{"compound": "rhombohedral O13Sc2Zr5", "space_group": "R3, #146", "method": "G₀W₀@r2SCAN (with r2SCAN's spin-orbit coupling added)", "theoretical G0W0+SOC direct band gap [eV]": 5.99, "theoretical ΔEg (direct minus fundamental, SOC-corrected G0W0) [eV]": 0.12}
{"compound": "orthorhombic Ge6La2Zn3", "space_group": "Cmcm, #63", "method": "r2SCAN", "avg. Bader vol. (La) [Å³]": 22.1, "avg. Bader vol. (Zn) [Å³]": 15.4, "avg. Bader vol. (Ge) [Å³]": 22.3}
{"compound": "La3RuBi", "space_group": "Pm", "method": "r2SCAN+rVV10", "N(EF) with SOC [per eV per atom]": 0.69}
{"compound": "orthorhombic Ag6AsAu2", "space_group": "Immm, #71", "method": "r2SCAN", "density of states N(E) averaged over approximately EF ± 0.2 eV [states/eV per atom]": 0.284, "Voigt–Reuss–Hill shear modulus [GPa]": 24.12, "VRH Young's modulus [GPa]": 67.41, "VRH Poisson's ratio": 0.397, "longitudinal wave velocity of the polycrystalline aggregate [km s⁻¹]": 3.471, "transverse elastic wave velocity in the polycrystal [km s⁻¹]": 1.433}
{"compound": "Pd5PtAu6", "space_group": "Immm", "method": "r2SCAN", "450 nm reflectance [%]": 51, "550 nm reflectance [%]": 58, "633 nm reflectance [%]": 62, "650 nm reflectance [%]": 63}
{"compound": "trigonal AgAs2NaTh", "space_group": "P-3m1, #164", "method": "HSEsol", "magnetization M [μ_B/atom]": 0.00}
{"compound": "orthorhombic Cr3SiW2", "space_group": "Amm2, #38", "method": "PBEsol", "wavenumber of the lowest-lying optical phonon at the Brillouin zone centre (negative if imaginary) [cm^-1]": 148.8}
{"compound": "orthorhombic LiNiO4Pa", "space_group": "Imma, #74", "method": "r2SCAN+U", "energy above hull (E_hull) [meV per atom]": 128, "theoretical density [g/cm³]": 6.72, "formation energy per atom including spin-orbit coupling [eV/atom]": -2.741}